VSe2 (#136) / PBEsol+SOC / magnetic moment per formula unit: 0.24 μB
TiBr2 (#164) / rev-vdW-DF2 (remark: in its own antiferromagnetic order) / magnetic moment per formula unit: 0.00 μB
Co3Cu (#221) / RPBE / magnetic moment per formula unit: 5.28 μB
K2Co2Te2Cl (#65) / r²SCAN+rVV10 / magnetic moment per formula unit: 0.00 μB
FeGaO4 (#109) / DFT-r2SCAN / magnetic moment per formula unit: 0.00 μB
Eu3Mg4Y (#123) / DFT-PBEsol (remark: another spin order may be lower) / magnetic moment per formula unit: 21.51 μB
ScPdCoGa (#216) / WC (remark: not the ground state) / magnetic moment per formula unit: 0.62 μB
Co3Sn2Ge2 (#71) / DFT-PBEsol (remark: another spin order may be lower) / magnetic moment per formula unit: 0.57 μB
KAu4In6 (#187) / DFT-r2SCAN / magnetic moment per formula unit: 0.00 μB
Y2Ni3 (#71) / DFT-r2SCAN / magnetic moment per formula unit: 0.22 μB
PrVO3 (#221) / DFT-r2SCAN (remark: another spin order may be lower) / magnetic moment per formula unit: 4.0 μB
PbMg4Ti5O16 (#8) / r²SCANh / magnetic moment per formula unit: 0.00 μB
Mg30MnFeO32 (#47) / r²SCAN+U / magnetic moment per formula unit: 1.00 μB
LaZrI6 (#10) / r²SCAN+rVV10 / magnetic moment per formula unit: 0.00 μB
Y2GeO2 (#139) / r²SCAN+rVV10 / magnetic moment per formula unit: 0.00 μB
Mn6AlGe (#12) / DFT-r2SCAN / magnetic moment per formula unit: 0.00 μB
CsLa24O36 (#12) / DFT-r2SCAN / magnetic moment per formula unit: 0.00 μB
Er5Si2Sb2 (#64) / DFT (LDA) (remark: 4f moments left out) / magnetic moment per formula unit: 0.00 μB
Li4MoB4 (P-3m1) / DFT-r2SCAN / magnetic moment per formula unit: 0.00 μB
Ba2FeNbO6 (Fm-3m) / SCAN0 (remark: not the ground state) / magnetic moment per formula unit: 5.0 μB
In2Se3 (#9) / r²SCAN+rVV10 / magnetic moment per formula unit: 0.00 μB
MnSbS2Br (#12) / DFT-PBEsol (remark: other calculations of this phase find no net moment) / magnetic moment per formula unit: 5.0 μB
Cu3VO6 (#2) / r²SCAN+rVV10 / magnetic moment per formula unit: 0.00 μB
CaCuP2O7 (#14) / r²SCAN+D3 (remark: in its own antiferromagnetic order) / magnetic moment per formula unit: 0.00 μB
BiUTaO6 (#2) / DFT-r2SCAN (remark: the magnetic order is undecided) / magnetic moment per formula unit: 2.00 μB
CuNi5Zn2 (#139) / DFT-PBEsol (remark: another spin order may be lower) / magnetic moment per formula unit: 1.03 μB
RuCo2Ni2 (#12) / DFT-r2SCAN (remark: another spin order may be lower) / magnetic moment per formula unit: 5.62 μB
AlCo2Ni (#123) / DFT-PBEsol (remark: other calculations of this phase find no net moment) / magnetic moment per formula unit: 2.80 μB
Mn4Co4Si3Ge (Pm) / DFT-PBE / magnetic moment per formula unit: 14.15 μB
MgCu6Zn5 (#12) / DFT-r2SCAN / magnetic moment per formula unit: 0.00 μB
ScMg9N2 (R3m) / DFT-PBEsol / magnetic moment per formula unit: 0.00 μB
Y3MnO6 (#2) / r²SCAN+U / magnetic moment per formula unit: 0.00 μB